At the r²SCAN+rVV10 level, Cr1 S4 Sb1 (C2/m) shows a maximum spin moment within an atomic sphere of 2.67 μB.
At the r²SCAN, harmonic level, Nb4SiC2 (Cmcm) shows a lowest Γ-point optical phonon frequency (r2SCAN, negative if imaginary) of 78 cm^-1, a maximum Γ-point phonon frequency ω_max (r²SCAN, no non-analytic term correction) of 648 cm^-1, a lowest phonon frequency at cell-doubling wave vectors from r2SCAN (negative values denote imaginary modes) of 53 cm^-1, a largest imaginary phonon frequency (r2SCAN, given as negative, 0 if none) of 0 cm^-1, an upper limit of the r2SCAN phonon spectrum of 648 cm^-1 and a phonon DOS centroid (r2SCAN) of 328 cm^-1.
According to HSE06+D3, C9H8BrNO2 (P-1) (at 4 GPa) has a calculated energy gap of 2.43 eV.
According to r²SCAN+rVV10, S4 Sb1 U1 (P2/m) has a calculated energy gap of 0.90 eV.
At the DFT-r2SCAN level, Ir1 Mo1 Ti1 V1 (F-43m) shows a modulus of rigidity (G) of 120 GPa, an E-modulus of 311 GPa, a Poisson ratio of 0.29, a density ρ of 11.1 g/cm³, a bulk modulus under hydrostatic loading of 248 GPa and a universal anisotropic index of 0.37.
According to G0W0 with the Wannier-Mott model (from r²SCAN), In1 N2 Y1 (Pmma) (remark: with the binding by the Wannier-Mott model) has a calculated G0W0+BSE optical gap of 1.30 eV and a lowest G₀W₀-BSE excitation energy at Q = 0 of 1.35 eV.
According to r²SCAN+rVV10, Se5 Tl2 U2 (Cmce) has an electron occupation of the 6s subshell per thallium atom of 1.9, a centre of gravity of the occupied Tl 6s states with respect to the top of the valence band of -4.71 eV, an electron occupation of the 6p subshell per thallium atom of 0.9, an electron occupation of the 6d subshell per uranium atom of 2.4, an electron occupation of the 5f subshell per uranium atom of 2.9 and a centre of gravity of the occupied U 5f states with respect to the top of the valence band of -0.84 eV.
According to DFT-r2SCAN, Na1 P2 Pa1 (R-3m) has a ΔE_hull of 0.0 meV atom⁻¹, a cohesive energy of the solid of 4.59 eV/atom, a density ρ of 5.39 g/cm³ and a formation energy with SOC of -1.055 eV/atom.
According to DFT-HSE06, spiroffite (Mn2Te3O8) has a calculated energy gap of 3.75 eV.
At the r²SCAN+rVV10 level, C2H7N7 (Pnma) shows a stiffness matrix element C11 of 28.4 GPa, a stiffness matrix element C12 of -0.2 GPa, a stiffness matrix element C13 of 26.8 GPa, a stiffness matrix element C22 of 21.0 GPa, a stiffness matrix element C23 of 2.5 GPa and a stiffness matrix element C33 of 49.6 GPa.
At the DFT-r2SCAN level, U2RuC2 (I4/mmm) shows a calculated energy gap including spin-orbit interaction of 0.00 eV.
According to SevenNet-0 (machine-learned potential), Co3 Rh2 Ta3 (Amm2) has a heat of formation of -0.31 eV/atom.